DFT results

[HSE06+D3] C7H8O2Te (P-1): cell volume = 396.8 Å³, number of formula units Z = 2
[GGA-PBEsol] Ag2In2Bi (Cm): unit cell volume = 225.7 Å³, number of atoms in the cell = 10, volume per atom = 22.57 Å³
[rVV10+SOC] MgThN2 (Pmmn): unit cell volume = 129.4 Å³, number of atoms in the cell = 8, volume per atom = 16.18 Å³
[DFT-LDA] NiCuAl2 (P4/mmm): volume of the conventional unit cell = 47.56 Å³, number of formula units Z = 1, volume per atom = 11.89 Å³
[r²SCAN] CdHg3Te3Se (Cm): unit cell volume (16 atoms) = 541.5 Å³, volume per atom = 33.85 Å³
[GGA-PBEsol] Pt3NiGe2Si2 (Pm): unit-cell volume (8 atoms) = 118.4 Å³
[PET-OMAD-S (machine-learned potential)] Ga5Sb2As3 (Cm): volume of the unit cell (20 atoms) = 497.5 Å³
[r2SCAN+U] PbVO3 (P21/m): cell volume (Z = 2) = 148.6 Å³
[GGA-PBEsol] BaPb5ZrO8 (Immm): cell volume = 544.4 Å³, number of atoms in the cell = 30
[optB88-vdW] NaHSe (sodium hydrogen selenide) (P4mm): volume of the conventional unit cell = 75.31 Å³, number of atoms in the cell = 3
[r2SCAN+U] MgV2O6 (magnesium metavanadate) (Pbca): unit cell volume (Z = 8) = 966.2 Å³
[r²SCAN] WAg5 (R32): volume of the unit cell (hexagonal axes, Z = 3) = 303.4 Å³
[PBE+D3(BJ)] CdPbO2 (P4mm): cell volume = 70.95 Å³, number of atoms in the cell = 4
[PET-OMAD-S (machine-learned potential)] Sc2AlN3 (P-3m1): unit cell volume (Z = 1) = 61.17 Å³
[r2SCAN+U] KSr2PuO6 (P21/c): cell volume V (Z = 2) = 326.6 Å³
[r²SCAN] Th(SO4)(TeO3) (P21/c): unit cell volume = 585.2 Å³, number of formula units Z = 4
[WC] HfSn3O8 (P-4m2): unit-cell volume = 135.3 Å³, number of formula units Z = 1
[r²SCAN] Ra3Pr4O9 (R3): volume of the conventional unit cell (hexagonal axes, 48 atoms) = 955.2 Å³, volume per atom = 19.90 Å³
[EAM (force field)] Pt2Co3 (R-3m): volume of the conventional unit cell (hexagonal axes) = 189.0 Å³, number of formula units Z = 3, volume per atom = 12.60 Å³
[GGA-PBE] Pt2CoNiSi8 (R3m): unit cell volume (hexagonal axes) = 529.9 Å³, number of atoms in the cell = 36
[GGA-PBEsol] BaMnWSnO6 (F-43m): volume of the unit cell (Z = 4) = 522.8 Å³
[rev-vdW-DF2] NbPd (P4/nmm): cell volume = 66.33 Å³, number of formula units Z = 2, volume per atom = 16.58 Å³
[N12] CaPdAgSi2 (I-4m2): conventional cell volume (10 atoms) = 174.5 Å³
[HISS] FeSb2 (I4/mcm): conventional cell volume = 258.0 Å³, number of atoms in the cell = 12, volume per atom = 21.50 Å³